SiTe2 (space group I-42d, #122) by LDA (remark: doubtful: it relaxed to a cell whose proportions differ from the given one's by over 8%) => unit cell volume (Z = 4) 370.1 Å³
V2Pt3 (space group I4/mmm, #139) by r2SCAN+D4 => cell volume V 142.9 Å³, number of formula units Z 2
Na2Fe(AsO4)(CO3) (space group P2_1/m, #11) by r2SCAN+U => unit cell volume 317.5 Å³, number of atoms in the cell 24
NaGaAs (space group C2/m) by GGA-PBEsol => unit cell volume (Z = 4) 276.2 Å³
LiH2AsO4 (space group P1, #1) by r2SCAN+rVV10 => cell volume V 82.40 Å³, number of atoms in the cell 8
TiBrCl (space group P4/nmm) by SevenNet-l3i5 (machine-learned potential) => unit cell volume 139.1 Å³, number of formula units Z 2
MgAgP (space group P4/nmm, #129) by PET-OMAD-S (machine-learned potential) => volume of the conventional unit cell (Z = 2) 103.7 Å³
Ti6Mn3TlIn2 (space group Cmmm) by GGA-PBEsol => cell volume V (24 atoms) 377.8 Å³, volume per atom 15.74 Å³
PdNiTe4 (space group C2/m, #12) by SevenNet-l3i5 (machine-learned potential) => unit cell volume (Z = 2) 290.6 Å³, volume per atom 24.22 Å³
NaGaBr4 (space group Pnma, #62) by r2SCAN+rVV10 => unit-cell volume (24 atoms) 741.6 Å³, volume per atom 30.90 Å³
HfSTe (space group P2_1/m, #11) by r2SCAN+rVV10 => cell volume V (6 atoms) 166.5 Å³
Cs2Li3GaO4 (space group Ibam, #72) by HSE => cell volume (40 atoms) 596.0 Å³, volume per atom 14.90 Å³
vacancy-ordered double perovskite Rb2TeBr6 (space group Fm-3m) by r²SCAN => volume of the unit cell 1286 Å³, number of atoms in the cell 36
N2O4 (space group P2_1/c, #14) by r2SCAN+rVV10 => volume of the unit cell 146.3 Å³, number of formula units Z 2, volume per atom 12.19 Å³
In2SbBi (space group I-42d, #122) by PET-OMAD-S (machine-learned potential) => unit cell volume 579.2 Å³, number of atoms in the cell 16, volume per atom 36.20 Å³
PbCd5Te3S3 (space group P1, #1) by PET-OMAD-S (machine-learned potential) => unit cell volume (Z = 1) 362.7 Å³
MgHg2Zn3S6 (space group P3m1, #156) by r2SCAN+D3(BJ)-ATM => conventional cell volume (12 atoms) 262.2 Å³
SbBr4 (space group Cmmm, #65) by PBE+D3(BJ) => cell volume V (Z = 2) 319.5 Å³
Si3Ge2Sn (space group I-4m2, #119) by r²SCAN => conventional cell volume 277.0 Å³, number of formula units Z 2
PtTe5 (space group P2/m, #10) by HSEsol => unit cell volume 170.6 Å³, number of formula units Z 1
Ca2SbTaO6 (space group I4/m, #87) by GGA-PBEsol => cell volume V (Z = 2) 273.4 Å³
TlLuMo2O8 (space group P-3m1, #164) by r²SCAN => cell volume V 228.2 Å³, number of atoms in the cell 12
ordered Mg0.5Zn0.5Se (space group P3m1, #156) by PET-OMAD-S (machine-learned potential) => unit cell volume 96.95 Å³, number of atoms in the cell 4
Ba4La2Zn (space group I4/mmm, #139) by r²SCAN => cell volume V (14 atoms) 684.0 Å³
Nd3InB24 (space group Im-3m) by r²SCAN => unit cell volume 573.4 Å³, number of formula units Z 2
BaMg2P2 (space group P-3m1, #164) by PET-OMat-S+D3(BJ) (machine-learned potential) => cell volume V (5 atoms) 122.3 Å³
Sc3Au2Zn (space group P4/mmm, #123) by HSE => unit cell volume (Z = 1) 115.7 Å³
zinc-blende SrO by GGA-PBEsol => unit cell volume 171.3 Å³, number of atoms in the cell 8, volume per atom 21.41 Å³
CsPuCl6 (space group Pmmn, #59) by r²SCAN => cell volume V (16 atoms) 579.8 Å³
Pd4Ag2ZnCd (space group P4/mmm) by GGA-PBEsol => cell volume 122.9 Å³, number of formula units Z 1, volume per atom 15.36 Å³
L21 MnPd2Al by LDA => cell volume V (Z = 4) 219.6 Å³, volume per atom 13.72 Å³
TmNi2B2C (space group I4/mmm) by HSEsol => unit cell volume 122.3 Å³, number of atoms in the cell 12